Calculated properties

Compound; Space group; Theory; Result
monoclinic C₆H₈Cl₄N₄Pt; #15; r²SCAN+rVV10; "electrons per atom (filled shells, H 1s) 0.6; band centre from the valence band top (filled shells, H 1s) -6.76 eV; electrons per atom (filled shells, Cl 3p) 5.4; band centre from the valence band top (filled shells, Cl 3p) -1.71 eV"
Sr2Ag3ZnIn4; P-4m2; r2SCAN meta-GGA; "electrons per atom (filled shells, In 5p) 2.7; band centre from the Fermi level (filled shells, In 5p) -2.22 eV"
trigonal Ag₂₅Bi₃O₁₈; #147; r2SCAN meta-GGA; "electrons per atom (filled shells, Ag 4d) 9.7; band centre from the valence band top (filled shells, Ag 4d) -3.16 eV; electrons per atom (filled shells, Bi 6s) 1.5; band centre from the valence band top (filled shells, Bi 6s) -8.88 eV; electrons per atom (filled shells, Bi 6p) 1.3; band centre from the valence band top (filled shells, Bi 6p) -4.53 eV"
rhombohedral La₂Ni₆B; #166; r2SCAN meta-GGA; "electrons per atom (filled shells, La 5d) 2.6; band centre from the Fermi level (filled shells, La 5d) -3.29 eV; electrons per atom (filled shells, La 4f) 0.3; band centre from the Fermi level (filled shells, La 4f) -2.28 eV; electrons per atom (filled shells, Ni 3d) 8.9; band centre from the Fermi level (filled shells, Ni 3d) -2.18 eV"
Mn2Fe2IrPtAl2; P-4m2; r2SCAN meta-GGA; "electrons per atom (filled shells, Pt 5d) 9.0; band centre from the Fermi level (filled shells, Pt 5d) -4.33 eV; electrons per atom (filled shells, Al 3p) 2.6; band centre from the Fermi level (filled shells, Al 3p) -3.98 eV"
orthorhombic Mg₆Pt₅; #65; r2SCAN meta-GGA; "electrons per atom (filled shells, Pt 5d) 9.5; band centre from the Fermi level (filled shells, Pt 5d) -3.30 eV"
orthorhombic V₃SiC; #63; r2SCAN meta-GGA; "electrons per atom (filled shells, V 3d) 4.0; band centre from the Fermi level (filled shells, V 3d) -2.48 eV; electrons per atom (filled shells, Si 3p) 3.0; band centre from the Fermi level (filled shells, Si 3p) -3.90 eV; electrons per atom (filled shells, C 2p) 3.3; band centre from the Fermi level (filled shells, C 2p) -4.57 eV"
tetragonal HfZrZnAl; #119; r2SCAN meta-GGA; "electrons per atom (filled shells, Al 3p) 2.6; band centre from the Fermi level (filled shells, Al 3p) -2.63 eV"
tetragonal In₂SnSe; #122; r²SCAN+rVV10; "electrons per atom (filled shells, In 5s) 1.2; band centre from the Fermi level (filled shells, In 5s) -5.50 eV; electrons per atom (filled shells, In 5p) 1.7; electrons per atom (filled shells, Sn 5s) 1.3; band centre from the Fermi level (filled shells, Sn 5s) -7.23 eV; electrons per atom (filled shells, Sn 5p) 2.8"
YNi2Ge; P63/mmc; r2SCAN meta-GGA; "electrons per atom (filled shells, Ge 4p) 3.3; band centre from the Fermi level (filled shells, Ge 4p) -3.64 eV"
orthorhombic Ba₂SrGa₂Sn₂; #71; r2SCAN meta-GGA; "electrons per atom (filled shells, Ba 5p) 6.0; band centre from the Fermi level (filled shells, Ba 5p) -14.26 eV; electrons per atom (filled shells, Ga 4s) 1.2; band centre from the Fermi level (filled shells, Ga 4s) -6.75 eV; electrons per atom (filled shells, Ga 4p) 2.6; band centre from the Fermi level (filled shells, Ga 4p) -2.71 eV"
SrMnAgP; P4/nmm; r2SCAN meta-GGA; "electrons per atom (filled shells, Mn 3d) 5.7; band centre from the Fermi level (filled shells, Mn 3d) -3.68 eV; electrons per atom (filled shells, Ag 4d) 9.9; band centre from the Fermi level (filled shells, Ag 4d) -4.95 eV; electrons per atom (filled shells, P 3p) 4.5; band centre from the Fermi level (filled shells, P 3p) -4.01 eV"
monoclinic SbAsSe₃; #11; r²SCAN+rVV10; "electrons per atom (filled shells, Sb 5s) 1.9; band centre from the valence band top (filled shells, Sb 5s) -8.62 eV; electrons per atom (filled shells, Sb 5p) 2.6; electrons per atom (filled shells, As 4s) 1.9; band centre from the valence band top (filled shells, As 4s) -10.48 eV; electrons per atom (filled shells, As 4p) 2.7"
monoclinic Sb₇O₅F₁₁; #5; r2SCAN meta-GGA; "electrons per atom (filled shells, Sb 5s) 1.6; band centre from the valence band top (filled shells, Sb 5s) -5.32 eV; electrons per atom (filled shells, Sb 5p) 1.3; band centre from the valence band top (filled shells, Sb 5p) -3.32 eV; electrons per atom (filled shells, O 2p) 5.0; band centre from the valence band top (filled shells, O 2p) -2.80 eV"
cubic Nb₆Co₁₆Si₇; #225; r2SCAN meta-GGA; "electrons per atom (filled shells, Nb 4d) 4.3; band centre from the Fermi level (filled shells, Nb 4d) -2.70 eV; electrons per atom (filled shells, Co 3d) 7.9; band centre from the Fermi level (filled shells, Co 3d) -2.41 eV; electrons per atom (filled shells, Si 3p) 3.1; band centre from the Fermi level (filled shells, Si 3p) -4.58 eV"
tetragonal Rb₃YF₆; #139; r2SCAN meta-GGA; "electrons per atom (filled shells, Rb 4p) 6.0; band centre from the valence band top (filled shells, Rb 4p) -7.74 eV; electrons per atom (filled shells, Y 4d) 1.0; band centre from the valence band top (filled shells, Y 4d) -1.51 eV; electrons per atom (filled shells, F 2p) 5.7; band centre from the valence band top (filled shells, F 2p) -0.94 eV"
HoIr; Pm-3m; r2SCAN meta-GGA; "electrons per atom (filled shells, Ho 5d) 2.2; band centre from the Fermi level (filled shells, Ho 5d) -3.09 eV; electrons per atom (filled shells, Ir 5d) 8.1; band centre from the Fermi level (filled shells, Ir 5d) -2.73 eV"
rhombohedral YCo₂Ni; #166; r2SCAN meta-GGA; "electrons per atom (filled shells, Y 4d) 2.4; band centre from the Fermi level (filled shells, Y 4d) -2.40 eV; electrons per atom (filled shells, Co 3d) 7.8; band centre from the Fermi level (filled shells, Co 3d) -2.30 eV; electrons per atom (filled shells, Ni 3d) 8.9; band centre from the Fermi level (filled shells, Ni 3d) -1.70 eV"
monoclinic MgRh₂Pt₈; #12; r2SCAN meta-GGA; "electrons per atom (filled shells, Rh 4d) 8.2; band centre from the Fermi level (filled shells, Rh 4d) -2.68 eV; electrons per atom (filled shells, Pt 5d) 9.0; band centre from the Fermi level (filled shells, Pt 5d) -3.50 eV"
Sr2CuO2Br2; I4/mmm; r²SCAN+U+rVV10; "electrons per atom (filled shells, Cu 3d) 9.3; band centre from the valence band top (filled shells, Cu 3d) -3.61 eV; electrons per atom (filled shells, O 2p) 5.3; band centre from the valence band top (filled shells, O 2p) -2.15 eV; electrons per atom (filled shells, Br 4p) 5.7; band centre from the valence band top (filled shells, Br 4p) -2.33 eV"
triclinic Li₃BP₂O₈; #2; r2SCAN meta-GGA; "electrons per atom (filled shells, B 2p) 1.1; band centre from the valence band top (filled shells, B 2p) -6.49 eV; electrons per atom (filled shells, P 3p) 1.1; band centre from the valence band top (filled shells, P 3p) -5.09 eV; electrons per atom (filled shells, O 2p) 5.1; band centre from the valence band top (filled shells, O 2p) -2.67 eV"
monoclinic Na₃Hg₂IrO₆; #12; r2SCAN meta-GGA; "electrons per atom (filled shells, Hg 5d) 9.9; band centre from the Fermi level (filled shells, Hg 5d) -6.01 eV; electrons per atom (filled shells, Ir 5d) 6.3; band centre from the Fermi level (filled shells, Ir 5d) -4.36 eV; electrons per atom (filled shells, O 2p) 5.0; band centre from the Fermi level (filled shells, O 2p) -3.33 eV"
tetragonal Fr₄Tl₅As; #79; r2SCAN meta-GGA; "electrons per atom (filled shells, As 4p) 3.7; band centre from the valence band top (filled shells, As 4p) -2.11 eV"
orthorhombic Ba₂ScSb₂; #72; r²SCAN+rVV10; "electrons per atom (filled shells, Ba 5p) 6.0; band centre from the Fermi level (filled shells, Ba 5p) -14.64 eV; electrons per atom (filled shells, Sc 3d) 1.9; band centre from the Fermi level (filled shells, Sc 3d) -1.85 eV; electrons per atom (filled shells, Sb 5s) 1.7; band centre from the Fermi level (filled shells, Sb 5s) -9.35 eV"